Formula	Symmetry	Theory	Result
KTlCrO4	Cmcm	r²SCAN	electron density of states mass 1.2 m_e; effective density of conduction states at 300 K 3.1e+19 per cm³; distance to the next conduction band 0.26 eV; hole mass 2.9 m_e; hole density of states mass 4.3 m_e; effective density of valence states at 300 K 2.3e+20 per cm³
melilite-type Gd2Be2GeO7	-	r²SCAN	electron density of states mass 25 m_e; effective density of conduction states at 300 K 3.1e+21 per cm³; distance to the next conduction band of its spin 0.00 eV; hole mass 14 m_e; hole density of states mass 12 m_e; effective density of valence states at 300 K 1.1e+21 per cm³
Cs2BaIn2Br6	C2/m	r2SCAN+rVV10	electron density of states mass 1.9 m_e; effective density of conduction states at 300 K 6.4e+19 per cm³; distance to the next conduction band 0.38 eV; hole mass 1.4 m_e; hole density of states mass 2.1 m_e; effective density of valence states at 300 K 7.5e+19 per cm³
C4H9N3O6	P1	r2SCAN+rVV10	electron density of states mass 11 m_e; effective density of conduction states at 300 K 9.2e+20 per cm³; distance to the next conduction band 0.10 eV; hole density of states mass 21 m_e; effective density of valence states at 300 K 2.5e+21 per cm³; distance to the next valence band 0.07 eV
AgCuSbO4	Imma	r²SCAN	electron density of states mass 0.19 m_e; effective density of conduction states at 300 K 2e+18 per cm³; distance to the next conduction band of its spin 3.24 eV; distance to the conduction bottom of the other spin 0.10 eV; hole mass 4.8 m_e; hole density of states mass 10 m_e
BiMgO3	P21/c	r²SCAN	electron density of states mass 2.2 m_e; effective density of conduction states at 300 K 8.3e+19 per cm³; distance to the next conduction band 0.00 eV; hole mass 2.2 m_e; hole density of states mass 4.9 m_e; effective density of valence states at 300 K 2.8e+20 per cm³
monoclinic ZrO2	P21/c	r²SCAN	electron density of states mass 2.9 m_e; effective density of conduction states at 300 K 1.3e+20 per cm³; distance to the next conduction band 0.26 eV; hole mass 2.5 m_e; hole density of states mass 4.1 m_e; effective density of valence states at 300 K 2.1e+20 per cm³
CsK2Fe3(P2O7)2Cl	P-1	r2SCAN+U	electron density of states mass 22 m_e; effective density of conduction states at 300 K 2.5e+21 per cm³; distance to the next conduction band of its spin 0.04 eV; hole density of states mass 17 m_e; effective density of valence states at 300 K 1.8e+21 per cm³; distance to the next valence band of its spin 0.09 eV
double perovskite Ca2InOsO6	-	r²SCAN	electron density of states mass 1.5 m_e; effective density of conduction states at 300 K 4.5e+19 per cm³; distance to the next conduction band of its spin 0.08 eV; hole mass 2.6 m_e; hole density of states mass 2.5 m_e; effective density of valence states at 300 K 9.9e+19 per cm³
KCaCrBr6	P-31c	r2SCAN+U+rVV10	electron density of states mass 13 m_e; effective density of conduction states at 300 K 1.2e+21 per cm³; distance to the next conduction band of its spin 0.00 eV; distance to the conduction bottom of the other spin 1.54 eV; hole mass 9.4 m_e; hole density of states mass 11 m_e
CsAuF6	R-3	r²SCAN	electron density of states mass 18 m_e; effective density of conduction states at 300 K 2e+21 per cm³; distance to the next conduction band 0.00 eV; hole mass 8.5 m_e; hole density of states mass 19 m_e; effective density of valence states at 300 K 2.1e+21 per cm³
GdTa4O12	Pm	r²SCAN	electron density of states mass 2.9 m_e; effective density of conduction states at 300 K 1.2e+20 per cm³; distance to the next conduction band of its spin 2.97 eV; distance to the conduction bottom of the other spin 3.04 eV; hole mass 4.7 m_e; hole density of states mass 3.9 m_e